Within r²SCAN, Ac2CdO8Os [P-1, #2] is found to have a m*_DOS (electrons) of 3.7 mₑ, an effective conduction band density of states (300 K) of 1.8e+20 cm⁻³, an energy distance from the lowest conduction band to the next of 0.22 eV, a hole eff. mass of 2.3 mₑ, a density of states effective mass of holes of 5.0 mₑ and an effective valence band density of states (300 K) of 2.8e+20 cm⁻³. Within r²SCAN, ClF4Pu2 [R-3m, #166] is found to have a V/N of 16 Å³ per atom. Within AMSET without the carriers' screening of phonons (r2SCAN's bands fitted to HSE06's, with spin-orbit coupling), AgGa2NaO4 [P-3m1, #164] (temperature: 900, bands: hse06, carriers: electrons, doping: 19) is found to have a Seebeck coefficient calculated with AMSET at 900 K and an electron concentration of 10¹⁹ cm⁻³ of -305 uV/K, a maximum n-type power factor at 900 K (AMSET) of 2.0 μW/(cm K²), a peak n-type thermoelectric power factor S²σ at 900 K along the most favorable axis, from AMSET of 2.1 μW/(cm K²), a ratio of the maximum n-type power factor along the best axis to the worst-axis power factor at the same carrier concentration (AMSET, 900 K) of 1.1 and a maximum figure of merit zT under electron doping at 900 K using an assumed lattice thermal conductivity of 0.17. Mg2SSe4Zn3 [R3m, #160] was studied in PET-MAD-S 1.6 (machine-learned potential), where its ΔHf equals -1.1 eV atom⁻¹. Au2BaHfSSe3 [P1, #1] was studied in r²SCAN, where its S-wave velocity of the polycrystalline material equals 1.103 km/s and its ΘD (elastic) equals 120.7 K. Al2Sn2Sr3 [Immm, #71] was studied in PBEsol with spin–orbit coupling, where its ωp (E ∥ a) equals 3.0 eV, its b-axis plasma energy equals 2.6 eV and its ωp (E ∥ c) equals 1.0 eV. Within r²SCAN, CeZn [Pm-3m, #221] is found to have a magnetization M of 0.0 μB per atom. Within HSE, CGe3Si3Zr [Pmm2, #25] is found to have a theoretical band-gap energy of 0.0 eV. Within r²SCAN, germanium replacing aluminum neighboring magnesium replacing aluminum in AlN is found to have a ΔE relative to the closest pair (lowest found, q = 0, d = 4.37 Å) of 0.18 eV. Within HSE, Ga2Mg2S3Se2 [P-3m1, #164] is found to have a theoretical smallest direct band-gap energy Eg,dir of 2.47 eV. Yttrium replacing barium in Ba2LaO6Ru [P-1, #2] (1 in 6) was studied in GGA-PBEsol (remark: not the ground state), where its energy of substitution equals -0.9 eV. Zn2BeO3 [Imm2] was studied in r2SCAN with spin–orbit coupling, where its energy separation of the spin-split valence bands equals 0.00 meV and its spin splitting of the conduction band equals 0.00 meV.